{"compound": "intermetallic Sc4RuCu2Ga", "space_group": "R-3m", "method": "r²SCAN", "cell volume V (hexagonal axes) [Å³]": 413.8, "number of formula units Z": 3, "volume per atom [Å³]": 17.24}
{"compound": "intermetallic YAl4", "space_group": "Imma", "method": "r²SCAN", "unit cell volume (Z = 4) [Å³]": 377.6}
{"compound": "tantalum mercury lead antimonide TaHgPbSb", "space_group": "P4/nmm", "method": "r²SCAN", "cell volume V [Å³]": 198.9, "number of atoms in the cell": 8}
{"compound": "Lu2InGaO6", "space_group": "P-3m1", "method": "vdW-DF-C09", "unit cell volume (10 atoms) [Å³]": 135.6}
{"compound": "intermetallic HfTi3Zn2", "space_group": "P4mm", "method": "r²SCAN", "cell volume V [Å³]": 101.6, "number of formula units Z": 1}
{"compound": "MgIn2S4", "space_group": "I-4", "method": "r²SCAN", "unit cell volume [Å³]": 357.6, "number of atoms in the cell": 14, "volume per atom [Å³]": 25.55}
{"compound": "Heusler Ru2TaGa", "space_group": "Fm-3m", "method": "r²SCAN", "unit cell volume [Å³]": 232.6, "number of formula units Z": 4, "volume per atom [Å³]": 14.54}
{"compound": "PtAg3", "space_group": "Pm-3m", "method": "rev-vdW-DF2", "volume of the conventional unit cell [Å³]": 67.86, "number of atoms in the cell": 4, "volume per atom [Å³]": 16.97}
{"compound": "ZnTiN2", "space_group": "P3m1", "method": "HSE06", "volume of the conventional unit cell (4 atoms) [Å³]": 42.16}
{"compound": "Na3TlBr6", "space_group": "P21/c", "method": "r2SCAN+rVV10", "unit-cell volume [Å³]": 565.0, "number of formula units Z": 2}
{"compound": "Ca3SiO", "space_group": "Pnma", "method": "HSE06", "cell volume (20 atoms) [Å³]": 417.0}
{"compound": "ordered Sn0.5Si0.5Pb", "space_group": "P3m1", "method": "WC", "conventional cell volume [Å³]": 137.1, "number of atoms in the cell": 4}
{"compound": "tantalum molybdenum selenide Ta2MoSe6", "space_group": "Cm", "method": "r2SCAN+rVV10", "cell volume V (Z = 2) [Å³]": 387.7}
{"compound": "Ca2STe", "space_group": "R-3m", "method": "PBEsol", "unit-cell volume (hexagonal axes) [Å³]": 318.8, "number of formula units Z": 3}
{"compound": "actinium copper sulfide AcCuS2", "space_group": "P21/c", "method": "r²SCAN", "cell volume [Å³]": 380.6, "number of atoms in the cell": 16}
{"compound": "vanadium niobium carbide VNbC2", "space_group": "P-6m2", "method": "MACE-MPA-0 (machine-learned potential)", "remark": "doubtful: it relaxed to a cell whose proportions differ from the given one's by over 8%", "conventional cell volume (4 atoms) [Å³]": 40.71}